Sr$_{2}$CaAl$_{2}$As$_{4}$ in C2/m, electrons as charge carriers by HSE06 with spin–orbit coupling → highest power factor over relaxation time (300 K) 6.0 ×10¹⁰ W/(m K² s), highest power factor over relaxation time (600 K) 19 ×10¹⁰ W/(m K² s), highest power factor over relaxation time (900 K) 37 ×10¹⁰ W/(m K² s)
orthorhombic Cd1 Cl2 S1 Sn1 in Cmcm, sheet, 1 layer thick by r2SCAN+rVV10 → surface ionization energy 6.42 eV
Sc3AsO6 in P-1 by r2SCAN+rVV10 → energy of formation -3.22 eV per atom
Ti2FeGe2 in C2/m by r²SCAN → mean Bader charge (Ti) 1.30 e, mean Bader charge (Fe) -0.30 e, mean Bader charge (Ge) -1.15 e
Cu$_{2}$PbS$_{2}$Te in Imm2, at 1.5 gigapascals by HSE06 → density of states within about 0.2 eV of the Fermi level 0.548 states/eV per atom
Y5ZrCu4 in P4/mmm by r²SCAN → states at the Fermi level per eV per atom of its element (Y 4d) 0.69, states at the Fermi level per eV per atom of its element (Zr 4d) 1.19, states at the Fermi level per eV per atom of its element (Cu 3d) 0.080
Nd2Te3 in Pnma, (001) surface, ending in half a plane of Nd over Te by r2SCAN+rVV10 → outer atoms move out from slab middle (Nd) -0.75 Å
Fe$_{6}$RuIr in P$\bar{6}$m2, superlattice with a 1 + 1 repeat by LAK → density of states within about 0.4 eV of the Fermi level 1.162 states/eV per atom